Q: What does HSE06 give for rhombohedral CoIr$_{3}$Sb$_{4}$Te$_{4}$ (R3) (+1.2% biaxial strain parallel to (0001))?
A: The wavenumber of the lowest-lying optical phonon at the Brillouin zone centre (negative if imaginary) is 92.91 cm⁻¹.

Task: estimate the HISS result for orthorhombic ordered ZrAl$_{0.5}$In$_{0.5}$ (Pmmm).
Answer: wavenumber of the lowest-lying optical phonon at the Brillouin zone centre (negative if imaginary) 106.4 cm⁻¹

Q: What does r2SCAN give for BeZnGe2N4 (I-4) (at 3 GPa)?
A: The wavenumber of the lowest-lying optical phonon at the Brillouin zone centre (negative if imaginary) is 204.8 cm⁻¹, the ε$_{∞}$ (isotropic average) is 5.252, the long-wavelength index of refraction (isotropic average) is 2.292 and the optical anisotropy Δn (n$_{e}$ − n$_{o}$) is 0.029.

Q: What does PBEsol give for tetragonal ordered AlAs$_{0.4}$Sb$_{0.6}$ (I$\bar{4}$m2)?
A: The wavenumber of the lowest-lying optical phonon at the Brillouin zone centre (negative if imaginary) is 52.70 cm⁻¹.